HSE06 gives FO$_4$SeTl$_3$ (P$\bar{4}$3m, no. 215) a unit cell volume (Z = 1) of 191.9 Å³.
PBEsol gives HfMg$_4$N$_4$ (P$\bar{4}$3m, no. 215) a cell volume of 116.6 Å³ and a number of atoms in the cell of 9.
PBE+D3 predicts that BGaP$_3$Sb (P3m1, no. 156) has a volume of the conventional unit cell (6 atoms) of 117.8 Å³.
r2SCAN+rVV10 predicts that InO$_4$ScZn (R3m, no. 160) has a unit cell volume (hexagonal axes, Z = 3) of 262.5 Å³.
PBE gives CsFeO$_2$ (Cmce, no. 64) a unit cell volume of 647.0 Å³ and a number of atoms in the cell of 32.
PBEsol gives Cu$_3$NiPt$_2$ (Pmmm, no. 47) a unit cell volume (Z = 1) of 75.12 Å³.
PBE+D3(BJ) predicts that MoSe$_4$Ta (P$\bar{6}$m2, no. 187) has a volume of the unit cell (6 atoms) of 123.3 Å³.
r2SCAN+rVV10 gives C$_3$Ge$_2$ (Imm2, no. 44) a cell volume V of 222.1 Å³ and a number of atoms in the cell of 20.
r2SCAN predicts that Ag$_4$Au$_4$Ge (I4/mmm, no. 139) has a unit cell volume of 313.9 Å³, a number of formula units Z of 2 and a volume per atom of 17.44 Å³.
PBEsol gives Ga4AlAsSb4 (Imm2) a unit cell volume of 549.9 Å³ and a number of formula units Z of 2.
r2SCAN+rVV10 gives Al$_3$GaLi$_2$Sc$_4$ (Amm2, no. 38) a unit-cell volume of 397.1 Å³ and a number of formula units Z of 2.
rVV10 gives CdSeSnTe (Pm, no. 6) a volume of the unit cell of 236.5 Å³, a number of formula units Z of 2 and a volume per atom of 29.56 Å³.
PBEsol gives BaIn$_2$Si$_2$ (P4mm, no. 99) a volume of the conventional unit cell (5 atoms) of 154.3 Å³ and a volume per atom of 30.87 Å³.
PBEsol gives Ta$_4$W$_5$ (P$\bar{3}$m1, no. 164) a unit cell volume (Z = 1) of 147.6 Å³.
TPSS predicts that Nb2AgC (P63/mmc) has a conventional cell volume (Z = 2) of 122.1 Å³.
PBE gives Pr2Mn9B2C4 (P6/mmm) a unit-cell volume (17 atoms) of 200.4 Å³ and a volume per atom of 11.79 Å³.